Computed values

According to DFT (r2SCAN), Ac2Pd2Au (Cmmm) has a ΔEf of -0.88 eV/atom. At the DFT (r2SCAN) level, Ca2Cu4In3 (Cmce) shows a ΔEf of -0.22 eV/atom.